With PBEsol, we obtain for Zr4Mo (C2/m, #12) a lowest zone-center optical phonon frequency (negative if imaginary) of 85.52 cm-1, a λep of 1.123 and an electronic mean free path at room temperature of 1.839 nm.
With HSE06, we obtain for Mn2Ti2CSi2 (I4/mmm, #139) (remark: doubtful) a lowest zone-center optical phonon frequency (negative if imaginary) of 165.7 cm-1.
With PBEsol, we obtain for Cu2ZnSnS4 (I-4, #82) (+1% uniaxial strain along [001]) a lowest zone-center optical phonon frequency (negative if imaginary) of 77.68 cm-1.
With PBEsol, we obtain for CsSr2O6I (R-3, #148) a lowest zone-center optical phonon frequency (negative if imaginary) of 51.33 cm-1, an average ε∞ of 3.335, a directionally averaged long-wavelength refractive index of 1.826 and a refractive index difference ne − no of 0.019.